First-principles data

compound & space group & system & theory & remark & result \\
\hline
Zr$_{2}$ON$_{2}$ & P1 & holes & HSE06 with spin–orbit coupling & - & thermoelectric power (TEP) at 900 K with doping of 1e+18 per cubic centimetre 718 μV K⁻¹; thermoelectric power (TEP) at 900 K with doping of 1e+19 per cubic centimetre 520 μV K⁻¹; thermoelectric power (TEP) at 900 K with doping of 1e+20 per cubic centimetre 322 μV K⁻¹; thermoelectric power (TEP) at 900 K with doping of 1e+21 per cubic centimetre 127 μV K⁻¹ \\
Na2BaSi2O6 & P21 & holes & r2SCAN with spin–orbit coupling & - & thermoelectric power (TEP) at 900 K with doping of 1e+18 per cubic centimetre 831 μV K⁻¹; thermoelectric power (TEP) at 900 K with doping of 1e+19 per cubic centimetre 633 μV K⁻¹; thermoelectric power (TEP) at 900 K with doping of 1e+20 per cubic centimetre 435 μV K⁻¹; thermoelectric power (TEP) at 900 K with doping of 1e+21 per cubic centimetre 240 μV K⁻¹ \\
SrGa2S4 & Cccm & holes & r2SCAN with spin–orbit coupling & - & thermoelectric power (TEP) at 900 K with doping of 1e+18 per cubic centimetre 747 μV K⁻¹; thermoelectric power (TEP) at 900 K with doping of 1e+19 per cubic centimetre 549 μV K⁻¹; thermoelectric power (TEP) at 900 K with doping of 1e+20 per cubic centimetre 351 μV K⁻¹; thermoelectric power (TEP) at 900 K with doping of 1e+21 per cubic centimetre 157 μV K⁻¹ \\
BaSrBi2O6 & P21 & holes & HSE06 with spin–orbit coupling & - & thermoelectric power (TEP) at 900 K with doping of 1e+18 per cubic centimetre 576 μV K⁻¹; thermoelectric power (TEP) at 900 K with doping of 1e+19 per cubic centimetre 537 μV K⁻¹; thermoelectric power (TEP) at 900 K with doping of 1e+20 per cubic centimetre 341 μV K⁻¹; thermoelectric power (TEP) at 900 K with doping of 1e+21 per cubic centimetre 145 μV K⁻¹ \\
magnesium zinc oxide (Mg$_{2}$ZnO$_{3}$) & P$\bar{3}$m1 & holes & r2SCAN with spin–orbit coupling & - & thermoelectric power (TEP) at 900 K with doping of 1e+18 per cubic centimetre 885 μV K⁻¹; thermoelectric power (TEP) at 900 K with doping of 1e+19 per cubic centimetre 687 μV K⁻¹; thermoelectric power (TEP) at 900 K with doping of 1e+20 per cubic centimetre 490 μV K⁻¹; thermoelectric power (TEP) at 900 K with doping of 1e+21 per cubic centimetre 298 μV K⁻¹ \\
titanium ruthenium arsenide (Ti$_{2}$Ru$_{3}$As$_{2}$) & R3m & holes & r2SCAN with spin–orbit coupling & The undoped crystal's own electrons and holes change the coefficient by 10 μV/K or more up to 10¹⁸ per cm³ at 600 K and up to 10¹⁹ at 900 K, and the second set's often at heavier doping and lower temperature too. Those values hang on the gap, and on giving electrons and holes the same relaxation time. r2SCAN usually makes a gap too narrow. HSE06 gives these bands a gap of 0.86 eV & thermoelectric power (TEP) at 900 K with doping of 1e+18 per cubic centimetre 165 μV K⁻¹; thermoelectric power (TEP) at 900 K with doping of 1e+19 per cubic centimetre 273 μV K⁻¹; thermoelectric power (TEP) at 900 K with doping of 1e+20 per cubic centimetre 258 μV K⁻¹; thermoelectric power (TEP) at 900 K with doping of 1e+21 per cubic centimetre 111 μV K⁻¹ \\
Y$_{4}$N$_{2}$SeS$_{2}$ & C2/m & holes & HSE06 with spin–orbit coupling & - & thermoelectric power (TEP) at 900 K with doping of 1e+18 per cubic centimetre 633 μV K⁻¹; thermoelectric power (TEP) at 900 K with doping of 1e+19 per cubic centimetre 436 μV K⁻¹; thermoelectric power (TEP) at 900 K with doping of 1e+20 per cubic centimetre 243 μV K⁻¹; thermoelectric power (TEP) at 900 K with doping of 1e+21 per cubic centimetre 78 μV K⁻¹ \\
ruthenium aluminum boride (Ru$_{4}$Al$_{3}$B$_{2}$) & P4/mmm & electrons & r2SCAN with spin–orbit coupling & The undoped crystal's own electrons and holes change the coefficient by 10 μV/K or more up to 10²¹ per cm³ at 300 K, up to 10²¹ at 600 K and up to 10²¹ at 900 K, and the second set's often at heavier doping and lower temperature too. Those values, of which some even have their sign reversed, hang on the overlap, and on giving electrons and holes the same relaxation time. r2SCAN can close a real gap. HSE06 gives these bands no gap & thermoelectric power (TEP) at 900 K with doping of 1e+18 per cubic centimetre 7 μV K⁻¹; thermoelectric power (TEP) at 900 K with doping of 1e+19 per cubic centimetre 7 μV K⁻¹; thermoelectric power (TEP) at 900 K with doping of 1e+20 per cubic centimetre 7 μV K⁻¹; thermoelectric power (TEP) at 900 K with doping of 1e+21 per cubic centimetre 7 μV K⁻¹ \\
strontium boride & Pm$\bar{3}$m & holes & r2SCAN with spin–orbit coupling & The undoped crystal's own electrons and holes change the coefficient by 10 μV/K or more up to 10¹⁹ per cm³ at 300 K, up to 10²⁰ at 600 K and up to 10²⁰ at 900 K, and the second set's often at heavier doping and lower temperature too. Those values hang on the gap, and on giving electrons and holes the same relaxation time. r2SCAN usually makes a gap too narrow. HSE06 gives these bands a gap of 0.41 eV & thermoelectric power (TEP) at 900 K with doping of 1e+18 per cubic centimetre 7 μV K⁻¹; thermoelectric power (TEP) at 900 K with doping of 1e+19 per cubic centimetre 19 μV K⁻¹; thermoelectric power (TEP) at 900 K with doping of 1e+20 per cubic centimetre 110 μV K⁻¹; thermoelectric power (TEP) at 900 K with doping of 1e+21 per cubic centimetre 104 μV K⁻¹ \\
MgHfNi$_{2}$Bi$_{2}$ intermetallic & I$\bar{4}$2d & holes & HSE06 with spin–orbit coupling & - & thermoelectric power (TEP) at 900 K with doping of 1e+18 per cubic centimetre 29 μV K⁻¹; thermoelectric power (TEP) at 900 K with doping of 1e+19 per cubic centimetre 76 μV K⁻¹; thermoelectric power (TEP) at 900 K with doping of 1e+20 per cubic centimetre 162 μV K⁻¹ \\
C$_{12}$H$_{24}$MgO$_{2}$ & P$\bar{1}$ & holes & r2SCAN with spin–orbit coupling & The holes are so heavy that they may hop rather than move in bands, which the calculation assumes & thermoelectric power (TEP) at 900 K with doping of 1e+18 per cubic centimetre 725 μV K⁻¹; thermoelectric power (TEP) at 900 K with doping of 1e+19 per cubic centimetre 527 μV K⁻¹; thermoelectric power (TEP) at 900 K with doping of 1e+20 per cubic centimetre 327 μV K⁻¹; thermoelectric power (TEP) at 900 K with doping of 1e+21 per cubic centimetre 126 μV K⁻¹ \\
SrNb8O14 & Pbam & electrons & HSE06 with spin–orbit coupling & - & thermoelectric power (TEP) at 900 K with doping of 1e+18 per cubic centimetre -464 μV K⁻¹; thermoelectric power (TEP) at 900 K with doping of 1e+19 per cubic centimetre -458 μV K⁻¹; thermoelectric power (TEP) at 900 K with doping of 1e+20 per cubic centimetre -275 μV K⁻¹; thermoelectric power (TEP) at 900 K with doping of 1e+21 per cubic centimetre -99 μV K⁻¹ \\
SbP$_{3}$O$_{9}$ & Cc & electrons & HSE06 with spin–orbit coupling & - & thermoelectric power (TEP) at 900 K with doping of 1e+18 per cubic centimetre -719 μV K⁻¹; thermoelectric power (TEP) at 900 K with doping of 1e+19 per cubic centimetre -521 μV K⁻¹; thermoelectric power (TEP) at 900 K with doping of 1e+20 per cubic centimetre -323 μV K⁻¹; thermoelectric power (TEP) at 900 K with doping of 1e+21 per cubic centimetre -125 μV K⁻¹ \\
strontium trisulfide & Aea2 & holes & HSE06 with spin–orbit coupling & - & thermoelectric power (TEP) at 900 K with doping of 1e+18 per cubic centimetre 598 μV K⁻¹; thermoelectric power (TEP) at 900 K with doping of 1e+19 per cubic centimetre 401 μV K⁻¹; thermoelectric power (TEP) at 900 K with doping of 1e+20 per cubic centimetre 211 μV K⁻¹; thermoelectric power (TEP) at 900 K with doping of 1e+21 per cubic centimetre 72 μV K⁻¹ \\
sulvanite copper niobium sulfide & P$\bar{4}$3m & electrons & r2SCAN with spin–orbit coupling & - & thermoelectric power (TEP) at 900 K with doping of 1e+18 per cubic centimetre -754 μV K⁻¹; thermoelectric power (TEP) at 900 K with doping of 1e+19 per cubic centimetre -556 μV K⁻¹; thermoelectric power (TEP) at 900 K with doping of 1e+20 per cubic centimetre -359 μV K⁻¹; thermoelectric power (TEP) at 900 K with doping of 1e+21 per cubic centimetre -168 μV K⁻¹ \\
BiTeCl & P63mc & electrons & r2SCAN with spin–orbit coupling & The undoped crystal's own electrons and holes change the coefficient by 10 μV/K or more up to 10¹⁸ per cm³ at 900 K, and the second set's often at heavier doping and lower temperature too. Those values hang on the gap, and on giving electrons and holes the same relaxation time. r2SCAN usually makes a gap too narrow. HSE06 gives these bands a gap of 0.78 eV & thermoelectric power (TEP) at 900 K with doping of 1e+18 per cubic centimetre -343 μV K⁻¹; thermoelectric power (TEP) at 900 K with doping of 1e+19 per cubic centimetre -301 μV K⁻¹; thermoelectric power (TEP) at 900 K with doping of 1e+20 per cubic centimetre -141 μV K⁻¹ \\